According to PET-OMat-S (machine-learned potential), RbCsSe (P4₂/mmc) has a lowest Γ-point phonon frequency excluding acoustic modes (imaginary reported as negative) of 34.80 cm^-1.

At the DFT (PBEsol) level, Mn2CoGa (F-43m) (+1.6% biaxial strain in the (111) plane) (remark: doubtful) shows a lowest Γ-point phonon frequency excluding acoustic modes (imaginary reported as negative) of 208.7 cm^-1.

At the rVV10 level, ScSbSe₃ (P2₁/m) (+2% uniaxial strain along [100]) shows a lowest Γ-point phonon frequency excluding acoustic modes (imaginary reported as negative) of 48.70 cm^-1.

According to DFT (r2SCAN), Pb₃Mg₂S₃Se₂ (R3̄m) (+1% biaxial strain in the (10-10) plane) has a lowest Γ-point phonon frequency excluding acoustic modes (imaginary reported as negative) of 31.75 cm^-1.

At the DFT (PBEsol) level, In2Au4SbBi (Fmmm) shows a lowest Γ-point phonon frequency excluding acoustic modes (imaginary reported as negative) of 20.22 cm^-1.

According to DFT (r2SCAN), CuTe (copper monotelluride) (R3m) has a lowest Γ-point phonon frequency excluding acoustic modes (imaginary reported as negative) of 62.24 cm^-1.

According to hybrid DFT (HSE06), Sn₃PtBa (I4mm) has a lowest Γ-point phonon frequency excluding acoustic modes (imaginary reported as negative) of 64.50 cm^-1.

According to DFT-LDA, TiS₃ (titanium trisulfide) (Cmcm) (-0.75% biaxial strain in the (010) plane) has a lowest Γ-point phonon frequency excluding acoustic modes (imaginary reported as negative) of 48.19 cm^-1.

According to PET-OMat-S+D3(BJ) (machine-learned potential), ordered InP₀.₅As₀.₅ (R3̄m) has a lowest Γ-point phonon frequency excluding acoustic modes (imaginary reported as negative) of 31.63 cm^-1.

At the DFT (r2SCAN) level, GaNb (Cmcm) shows a lowest Γ-point phonon frequency excluding acoustic modes (imaginary reported as negative) of 96.88 cm^-1.

At the DFT (PBEsol) level, MnZrF₆ (manganese hexafluorozirconate) (R3̄) (on the lattice of MnVF6) shows a lowest Γ-point phonon frequency excluding acoustic modes (imaginary reported as negative) of 93.19 cm^-1.

According to HISS, thortveitite-type cobalt pyroarsenate (at 5 GPa) has a lowest Γ-point phonon frequency excluding acoustic modes (imaginary reported as negative) of -429.8 cm^-1.

According to HSEsol, AuPdTi (I4mm) has a lowest Γ-point phonon frequency excluding acoustic modes (imaginary reported as negative) of 142.1 cm^-1.

At the MACE-MPA-0 (machine-learned potential) level, Al₄PtRh₃ (Pmmm) (at 1.5 GPa) shows a lowest Γ-point phonon frequency excluding acoustic modes (imaginary reported as negative) of 81.93 cm^-1.

At the DFT (PBEsol) level, Pt₅PdCo₂ (I4/mmm) (-1.2% uniaxial strain along [001]) shows a lowest Γ-point phonon frequency excluding acoustic modes (imaginary reported as negative) of 62.80 cm^-1.

At the DFT (PBEsol) level, CdB₂SiO₆ (R3̄) (on the lattice of CdB2GeO6) shows a lowest Γ-point phonon frequency excluding acoustic modes (imaginary reported as negative) of 123.8 cm^-1, a relative permittivity ε_r (electronic contribution, averaged over directions) of 3.569, a mean long-wavelength refractive index of 1.889 and an optical anisotropy Δn (n_e − n_o) of -0.111.